Calculated properties

Formula & Space group & Functional & Elastic constant (C44) [GPa] & Elastic constant (C55) [GPa] & Elastic constant (C66) [GPa] & Elastic constant (C15) [GPa] & Elastic constant (C25) [GPa] & Elastic constant (C35) [GPa] \\
\hline
P2Te4O13 & P21/c & r²SCAN+rVV10 & 46.6 & 17.5 & 30.5 & -1.4 & -4.1 & -2.0 \\